Simulation summary

- tetragonal InScN$_{2}$ (P-4m2), +1% biaxial strain in the (001) plane: DFT (PBEsol) cell length a 3.529 Å, c-axis lattice parameter 4.761 Å, calculated density 5.259 g/cm3, mean NN distance 2.111 Å, shortest In–neighbor distance in the first coordination shell 2.166 Å, longest In–neighbour distance in the first coordination sphere 2.166 Å
- orthorhombic Mn$_{3}$Cs$_{2}$S$_{4}$ (C222): r2SCAN meta-GGA formation enthalpy -1.32 eV atom⁻¹